Calculated properties

Boltzmann equation in r²SCAN, with Se's mass set to 127.6 predicts that stannite copper zinc silicon selenide (temperature: 300, mass of: Se, mass: 127.6) has an orientation-averaged phonon thermal conductivity at 300 K from the Boltzmann transport equation using r²SCAN and a modified mass for one element of 6.22 W m⁻¹ K⁻¹, a phonon thermal conductivity κph in the highest-κ direction at 300 K, from the Boltzmann equation with r2SCAN and a modified mass for one element of 6.53 W m⁻¹ K⁻¹, a smallest principal component of the lattice thermal conductivity tensor at 300 K from the Boltzmann transport equation with r²SCAN and a modified mass for one element of 5.60 W m⁻¹ K⁻¹, a κL,max/κL,min at 300 K (r²SCAN, BTE, mass of one element modified) of 1.17, an isotopically pure average lattice thermal conductivity at 300 K (r2SCAN, BTE, one element's mass changed) of 6.40 W m⁻¹ K⁻¹ and a mean relative phonon linewidth at 300 K (BTE, r2SCAN, one element's mass changed) of 1.30 %.
r²SCAN with HSE06 band edges predicts that an O vacancy in K₃B₆O₁₀Br [R3m] (3a site at (0, 0, 0.66)) (remark: further charges may be stable) has an E_ZPL (electron capture, initial charge +1) of 3.51 eV, a reorganisation energy λ for electron capture by a centre of charge +1 of 2.00 eV, a mean energy of the phonons coupled to electron capture by a center of charge +1 of 94 meV, a lower-bound estimate of the Huang–Rhys parameter S for electron trapping in charge state +1 of 21.2, a classical ΔEb for nonradiative electron capture at charge +1 of 0.29 eV and a vertical emission energy for radiative electron capture by the +1 state of 1.51 eV.
r²SCAN+rVV10 predicts that Ca2Sn2Bi [P4/mbm] has a product of resistivity and electron mean free path along the least favourable axis of 38.9 ×10⁻¹⁶ Ω m².
DFT-r2SCAN predicts that Sr3Co2Ge7 [Cmmm] has a mean net atomic charge of Sr from Bader analysis of 1.32 e, a mean net atomic charge of Co from Bader analysis of -0.35 e and a mean net atomic charge of Ge from Bader analysis of -0.47 e.
HSE06 with spin–orbit coupling gives the junction between Cd₀.₂₅Mg₀.₇₅S₀.₆₂₅Se₀.₃₇₅ and Ga₀.₅In₀.₅As, pseudomorphic on InP(110) a valence band offset of the first layer with respect to the second layer of -1.771 eV, a computed energy gap of the first layer of 3.076 eV and a computed energy gap of the second layer of 0.644 eV.
r²SCAN with spin–orbit coupling predicts that mobile electrons in Ba₂SrCa₃Te₆ [C2/m] has a Seebeck coefficient S at T = 300 K and doping concentration 1e+18 cm⁻³ of -486 μV/K, a Seebeck coefficient S at T = 300 K and doping concentration 1e+19 cm⁻³ of -291 μV/K, a Seebeck coefficient S at T = 300 K and doping concentration 1e+20 cm⁻³ of -120 μV/K and a Seebeck coefficient S at T = 300 K and doping concentration 1e+21 cm⁻³ of -26 μV/K.
DFT-r2SCAN predicts that spinel cadmium indium sulfide has a me* of 0.15 m_e. In the lab, it shows an electron mass of 0.3 m_e (density-of-states, Seebeck effect).
DFT-r2SCAN gives Mg₂Pd₅Sn [Pbam] a Vzz at the Mg nucleus of 0.35 ×10²¹ V/m², an EFG asymmetry parameter η at the Mg site of 0.96, an abs(CQ) for Mg of 1.71 MHz, a max. NQR freq. (Mg) of 0.455 MHz, a Vzz at the Sn nucleus of 6.71 ×10²¹ V/m² and an EFG asymmetry parameter η at the Sn site of 0.53.
Boltzmann equation in PET-MAD, on a structure that the potential relaxed and DFT didn't gives Zn₂GeTe₄ [I4̄] (temperature: 300) an average lattice thermal conductivity at 300 K from the Boltzmann transport equation with a machine-learned potential of 5.81 W m⁻¹ K⁻¹, a MLIP-BTE lattice thermal conductivity κL in the best-conducting direction at 300 K of 6.21 W m⁻¹ K⁻¹, a smallest principal value of the MLIP-based BTE lattice thermal conductivity tensor at 300 K of 5.01 W m⁻¹ K⁻¹, an anisotropy factor κ_lat(max)/κ_lat(min) at T = 300 K from the BTE with MLIP force constants of 1.24, a MLIP-BTE average κ_lat at 300 K with no isotope scattering of 6.00 W m⁻¹ K⁻¹ and an average phonon broadening relative to mode frequency at 300 K from the BTE with a machine-learning force field of 0.97 %.
r²SCAN+rVV10 gives CsLiMnTe2 [I-4m2] an energy above hull (E_hull) of 0.0 meV/atom, a cohesive energy of the solid of 3.27 eV per atom, a density of 4.71 g/cm3 and a ΔEf with SOC of -1.090 eV per atom.
r²SCAN shifted to the HSE06 gap predicts that Cu₂SiO₃ [Cmc2₁] has a long-wavelength limit of the optical refractive index n∞ of 1.96, an ion-clamped dielectric constant of 3.86, a RI at 589 nm of 2.02, a Δn(λ → ∞) of 0.160, a 589 nm birefringence of 0.191 and a V-number of 22.
B3LYP gives lanthanum copper oxytelluride (LaCuOTe) [P4/nmm] (r²SCAN-relaxed geometry) a computed band gap of 2.6 eV. Experiment gives it a band gap of 2.31 eV (P4/nmm, 298 K, bulk).